{"compound": "Cu2NbV3(PO4)6", "space_group": "P1", "method": "r2SCAN+U", "energy above the convex hull [meV atom⁻¹]": 23, "mass per unit volume [g/cm3]": 3.41}
{"compound": "Sb2 Sr2 Zn1", "space_group": "No. 36", "method": "r2SCAN+rVV10", "energy above the convex hull [meV atom⁻¹]": 23, "cohesive energy per atom [eV atom⁻¹]": 3.23, "mass per unit volume [g/cm3]": 5.06, "formation energy with SOC [eV atom⁻¹]": -0.994}
{"compound": "Cu1 Ni1 O4 Rb2", "space_group": "No. 43", "method": "r2SCAN+U", "energy above the convex hull [meV atom⁻¹]": 105, "mass per unit volume [g/cm3]": 3.51}
{"compound": "K3 S6 Sc1 U2", "space_group": "No. 12", "method": "r2SCAN+rVV10", "energy above the convex hull [meV atom⁻¹]": 17, "cohesive energy per atom [eV atom⁻¹]": 4.97, "mass per unit volume [g/cm3]": 4.50, "formation energy with SOC [eV atom⁻¹]": -1.836}
{"compound": "F5 Fr2 Tl3", "space_group": "No. 12", "method": "r²SCAN", "energy above the convex hull [meV atom⁻¹]": 43, "mass per unit volume [g/cm3]": 7.71, "formation energy with SOC [eV atom⁻¹]": -2.143}
{"compound": "Br7 Cs3 Mg2", "space_group": "No. 139", "method": "r2SCAN+rVV10", "energy above the convex hull [meV atom⁻¹]": 19, "cohesive energy per atom [eV atom⁻¹]": 3.28, "mass per unit volume [g/cm3]": 4.14}
{"compound": "C32H28Cl2CuN4O2", "space_group": "P-1", "method": "r2SCAN+rVV10", "energy above the convex hull [meV atom⁻¹]": 204, "cohesive energy per atom [eV atom⁻¹]": 5.08, "mass per unit volume [g/cm3]": 1.58}
{"compound": "LuAG (Lu3Al5O12)", "method": "r²SCAN", "energy above the convex hull [meV atom⁻¹]": 0.0, "cohesive energy per atom [eV atom⁻¹]": 6.81, "mass per unit volume [g/cm3]": 6.72, "experimental value": "density 6.72 g/cm³ (garnet)"}
{"compound": "Bi5 Fe2 O12", "space_group": "No. 12", "method": "r2SCAN+U", "energy above the convex hull [meV atom⁻¹]": 56, "mass per unit volume [g/cm3]": 8.66, "formation energy with SOC [eV atom⁻¹]": -1.199}
{"compound": "Tutton salt K2Mg(SeO4)2·6H2O", "method": "r²SCAN", "energy above the convex hull [meV atom⁻¹]": 0.0, "cohesive energy per atom [eV atom⁻¹]": 3.74, "mass per unit volume [g/cm3]": 2.40, "experimental value": "density 2.3645 g/cm³ (293 K)"}
{"compound": "carlinite (Tl2S)", "method": "r2SCAN+rVV10", "energy above the convex hull [meV atom⁻¹]": 0.0, "cohesive energy per atom [eV atom⁻¹]": 3.01, "mass per unit volume [g/cm3]": 8.46, "formation energy with SOC [eV atom⁻¹]": -0.349, "experimental value": "density 8.39 g/cm³ (carlinite); Tl2S (R-3): cohesive energy 2.52 eV per atom (heats of formation); Tl2S (anti-CdI2 type): formation enthalpy -97 kJ/mol, or -0.335 eV/atom"}
{"compound": "ternary skutterudite Ge3Ir2S3", "space_group": "R-3", "method": "r²SCAN", "energy above the convex hull [meV atom⁻¹]": 0.0, "cohesive energy per atom [eV atom⁻¹]": 4.93, "mass per unit volume [g/cm3]": 8.01, "formation energy with SOC [eV atom⁻¹]": -0.582, "experimental value": "IrGe1.5S1.5 (alloy, skutterudite-type, ordered anions, R-3): density 8.12 g/cm³ (298 K, X-ray density)"}
{"compound": "Co1 Cu3 F8", "space_group": "No. 1", "method": "r2SCAN+U", "energy above the convex hull [meV atom⁻¹]": 84, "mass per unit volume [g/cm3]": 4.19}
{"compound": "C8H5F2N3S", "space_group": "No. 14", "method": "r2SCAN+rVV10", "energy above the convex hull [meV atom⁻¹]": 323, "cohesive energy per atom [eV atom⁻¹]": 5.05, "mass per unit volume [g/cm3]": 1.78}
{"compound": "C8H9FN6O", "space_group": "P-1", "method": "r2SCAN+rVV10", "energy above the convex hull [meV atom⁻¹]": 184, "cohesive energy per atom [eV atom⁻¹]": 4.87, "mass per unit volume [g/cm3]": 1.66}
{"compound": "Ag6 Ba12 Pt1", "space_group": "No. 148", "method": "r²SCAN", "energy above the convex hull [meV atom⁻¹]": 54, "cohesive energy per atom [eV atom⁻¹]": 2.73, "mass per unit volume [g/cm3]": 4.73, "formation energy with SOC [eV atom⁻¹]": -0.229}
{"compound": "Ir2 Sb2 Ti1 Zr1", "space_group": "No. 6", "method": "r²SCAN", "energy above the convex hull [meV atom⁻¹]": 12, "cohesive energy per atom [eV atom⁻¹]": 5.96, "mass per unit volume [g/cm3]": 10.5, "formation energy with SOC [eV atom⁻¹]": -0.998}
{"compound": "Zn5Co19O32", "space_group": "R3m", "method": "r2SCAN+U", "energy above the convex hull [meV atom⁻¹]": 0.0, "mass per unit volume [g/cm3]": 6.18}
{"compound": "Sn3GeBr8", "space_group": "R-3m", "method": "r2SCAN+rVV10", "energy above the convex hull [meV atom⁻¹]": 49, "cohesive energy per atom [eV atom⁻¹]": 2.91, "mass per unit volume [g/cm3]": 4.51, "formation energy with SOC [eV atom⁻¹]": -0.706}
{"compound": "F6 Gd1 Na1 Tl2", "space_group": "No. 87", "method": "r²SCAN", "energy above the convex hull [meV atom⁻¹]": 58, "cohesive energy per atom [eV atom⁻¹]": 4.52, "mass per unit volume [g/cm3]": 6.70, "formation energy with SOC [eV atom⁻¹]": -3.030}
{"compound": "Al4 Na14 O13", "space_group": "No. 14", "method": "r²SCAN", "energy above the convex hull [meV atom⁻¹]": 0.0, "cohesive energy per atom [eV atom⁻¹]": 4.30, "mass per unit volume [g/cm3]": 2.56}
{"compound": "Ge1 Pt1 Se1", "space_group": "No. 29", "method": "r²SCAN", "energy above the convex hull [meV atom⁻¹]": 0.0, "cohesive energy per atom [eV atom⁻¹]": 4.65, "mass per unit volume [g/cm3]": 10.33, "formation energy with SOC [eV atom⁻¹]": -0.602, "experimental value": "density 10.52 g/cm³ (orthorhombic, X-ray density)"}
{"compound": "Ba1 O3 Sn2", "space_group": "No. 34", "method": "r²SCAN", "energy above the convex hull [meV atom⁻¹]": 98, "cohesive energy per atom [eV atom⁻¹]": 4.80, "mass per unit volume [g/cm3]": 5.47, "formation energy with SOC [eV atom⁻¹]": -1.948}
{"compound": "Ag2 F4 Sr1", "space_group": "No. 12", "method": "r²SCAN", "energy above the convex hull [meV atom⁻¹]": 126, "cohesive energy per atom [eV atom⁻¹]": 3.93, "mass per unit volume [g/cm3]": 4.98}